{"compound": "SrLa2FeCrO7", "space_group": "P42nm", "method": "r2SCAN+U", "density [g/cm³]": 6.25}
{"compound": "tetragonal CsK2CoO4", "space_group": "I-42m", "method": "r2SCAN+U", "volume [Å³/atom]": 19}
{"compound": "L12 ScAl3", "space_group": "Pm-3m", "system": "constrained to the ScGa3 lattice", "method": "DFT-PBEsol", "calculated bandgap energy [eV]": 0.0}
{"compound": "hexagonal TaNb4N5", "space_group": "P-6m2", "method": "DFT-r2SCAN", "density of states N(E) averaged over approximately EF ± 0.4 eV [states/eV per atom]": 0.112}
{"compound": "orthorhombic K4P3", "space_group": "Cmcm", "method": "r2SCAN+rVV10", "calculated bandgap energy [eV]": 0.0}
{"compound": "trigonal ScGaAlN3", "space_group": "P3m1", "method": "DFT-PBEsol", "θD from the mean sound velocity [K]": 807.0}
{"compound": "tetragonal LiLuMo2O8", "space_group": "I-4m2", "method": "r2SCANh", "calculated bandgap energy [eV]": 4.7, "observed": "LiLuMo2O8 (scheelite-type, I41/a): band gap 3.58 eV"}
{"compound": "zinc-blende AlAs", "space_group": "F-43m", "system": "under uniaxial strain of +0.5% in the [001] direction", "method": "PBE+D3(BJ)", "harmonic mean of the directional hole effective masses [m₀]": 0.238, "ΔE vs. the undeformed cell [meV atom⁻¹]": 0.133, "stress along the uniaxial loading direction (positive for tension) [GPa]": 0.375}
{"compound": "tetragonal CsTiI3", "space_group": "I4/mcm", "method": "r2SCAN+rVV10", "volume [Å³/atom]": 39}
{"compound": "rhombohedral B2O3", "space_group": "R-3c", "system": "atomically thin sheet, 2L", "method": "r2SCAN+rVV10", "nearest-neighbor distance averaged over all atoms [angstrom]": 1.367, "thickness between the outermost atoms [angstrom]": 3.029, "mean layer spacing [angstrom]": 3.010}
{"compound": "cubic TbMgNiH4", "space_group": "P213", "system": "element: Ni", "method": "DFT-r2SCAN", "average Ni 2p3/2 screening shift [eV]": 0.04}
{"compound": "HfWMoC2", "space_group": "R3m", "method": "PET-MAD-S 1.6 (machine-learned potential)", "softest optical mode frequency at q = 0 (negative if unstable) [cm-1]": 90.25}